crystal; space group; method; remark; result
La3RhCu; P2_1/c; r2SCAN meta-GGA; -; volume of the conventional unit cell (Z = 4) 559.2 Å³
KNi4Se4; Cmmm; r2SCAN+rVV10; -; "volume of the conventional unit cell 386.6 Å³; number of formula units Z 2; volume per atom 21.48 Å³"
CrFe5Ni; R3m; DFT (PBEsol); -; "volume of the conventional unit cell (hexagonal axes, Z = 3) 217.1 Å³; volume per atom 10.34 Å³"
Ba2PdPtH8; C2/m; BLYP; -; volume of the conventional unit cell (Z = 2) 371.7 Å³
Gd3NCl6; P-1; r2SCAN meta-GGA; -; "volume of the conventional unit cell (Z = 2) 486.6 Å³; volume per atom 24.33 Å³"
UTaC2; R-3m; r2SCAN meta-GGA; -; "volume of the conventional unit cell (hexagonal axes) 155.3 Å³; number of atoms in the cell 12; volume per atom 12.94 Å³"
PdFeOTe; P4/nmm; MACE-MPA-0 (machine-learned potential); doubtful: this method may have relaxed the cell to another structure than the given one; "volume of the conventional unit cell (8 atoms) 139.6 Å³; volume per atom 17.45 Å³"
K2NaLiSSe; Pmm2; r2SCAN+D3(BJ); -; "volume of the conventional unit cell 147.5 Å³; number of formula units Z 1; volume per atom 24.58 Å³"